PET-MAD-S 1.6 (machine-learned potential) run on AlB2-type titanium diboride (P6/mmm), uniaxially strained by -2.4% along [1-100] finished: strain energy = 8.568 meV atom⁻¹, tension-positive uniaxial stress = -13.58 GPa
r²SCAN run on ScNi3Be2 (P6/mmm) finished: D_calc = 5.83 g/cm^3, cohesive energy (E_coh) = 4.72 eV atom⁻¹, DOS at the Fermi level = 0.42 per eV per atom
GGA-PBEsol run on TaNbGe (P3m1) finished: room-temperature resistivity = 27.7 μΩ cm
r2SCAN+rVV10 run on CsTlF2 (P21/c), (100) slab finished: E_surf = 0.20 J m-2